Computed values

tetragonal ordered Ti0.5Zr1.5Cu (space group P4mm, no. 99) was studied in r²SCAN+D3(BJ), where its cell volume V (6 atoms) equals 107.4 Å³.
tetragonal K2SnCl4I2 (space group I4/mmm, no. 139) was studied in PBEsol+D3(BJ), where its unit cell volume equals 538.4 Å³ and its number of formula units Z equals 2.
Al4As3Sb (space group R3m) was studied in DFT (PBEsol), where its volume of the unit cell (hexagonal axes) equals 586.7 Å³, its number of atoms in the cell equals 24 and its volume per atom equals 24.45 Å³.
tetragonal LiAlSi (space group P4/nmm, no. 129) was studied in PET-OMAD-S (machine-learned potential), where its unit-cell volume equals 104.3 Å³, its number of atoms in the cell equals 6 and its volume per atom equals 17.38 Å³.
Within r²SCAN+U, CoGaGeO5 (space group P4/nmm) is found to have a cell volume of 184.8 Å³, a number of atoms in the cell of 16 and a volume per atom of 11.55 Å³.
tetragonal BaZrPb2O6 (space group P4mm, no. 99) was studied in DFT (r2SCAN), where its cell volume (10 atoms) equals 151.8 Å³.
Within LAK, orthorhombic MoO3 is found to have a unit cell volume (Z = 4) of 207.7 Å³.
orthorhombic YCoGa (space group Pnma, no. 62) was studied in DFT (PBEsol), where its volume of the conventional unit cell equals 204.6 Å³ and its number of atoms in the cell equals 12.
Within DFT (PBEsol), tetragonal MgLaScO4 (space group I4mm, no. 107) is found to have a volume of the conventional unit cell of 169.5 Å³ and a number of atoms in the cell of 14.
Within DFT (r2SCAN), tetragonal BaSnO2 (space group P4mm, no. 99) is found to have a cell volume of 74.53 Å³ and a number of formula units Z of 1.
Within r²SCAN+rVV10, orthorhombic GaAl2BP4 (space group Pmm2, no. 25) is found to have a conventional cell volume (8 atoms) of 143.4 Å³.
Within rev-vdW-DF2, Mg2CdSnSe4 (space group Pmm2) is found to have a unit-cell volume (8 atoms) of 220.9 Å³ and a volume per atom of 27.61 Å³.
Within DFT-LDA, LiMgBO3 (space group C2/c) is found to have a unit cell volume (24 atoms) of 207.7 Å³.
Within r²SCAN+rVV10, monoclinic In23MoAs7Te24Se (space group Cm, no. 8) is found to have a unit cell volume of 3748 Å³, a number of formula units Z of 2 and a volume per atom of 33.46 Å³.
NbSi (space group Cmmm) was studied in DFT (r2SCAN), where its unit cell volume equals 62.71 Å³, its number of formula units Z equals 2 and its volume per atom equals 15.68 Å³.
trigonal Ga2NBr (space group P3m1, no. 156) was studied in rVV10, where its cell volume V (Z = 4) equals 339.6 Å³.
trigonal In3Al3P2Sb4 (space group P3m1, no. 156) was studied in hybrid DFT (HSE06), where its unit cell volume (12 atoms) equals 347.1 Å³.
orthorhombic Co5Pd3Si2Ge2 (space group Pmm2, no. 25) was studied in CHGNet 0.3.0 (machine-learned potential) (remark: doubtful: it relaxed to a cell whose proportions differ from the given one's by over 8%), where its cell volume equals 154.2 Å³ and its number of formula units Z equals 1.
Within SevenNet-0 (machine-learned potential), orthorhombic Sc2InYN4 (space group Cmmm, no. 65) is found to have a unit cell volume (Z = 2) of 203.9 Å³.
Within r²SCAN+rVV10, LiMg2InTe3 (space group P3m1) is found to have a conventional cell volume of 218.6 Å³, a number of formula units Z of 1 and a volume per atom of 31.23 Å³.
Within MACE-MPA-0 (machine-learned potential), MgLu2Zn (space group Fm-3m) is found to have a cell volume V of 374.1 Å³, a number of atoms in the cell of 16 and a volume per atom of 23.38 Å³.
Al2Rh (space group C2/m) was studied in PET-OMat-S (machine-learned potential), where its unit cell volume (12 atoms) equals 177.7 Å³.
hexagonal Li2O2 (space group P63/mmc) was studied in r²SCAN+rVV10, where its volume of the conventional unit cell (8 atoms) equals 62.96 Å³.
Within DFT (r2SCAN), monoclinic Ca4HfZr3S12 (space group Pm, no. 6) is found to have a unit-cell volume of 436.6 Å³ and a number of atoms in the cell of 20.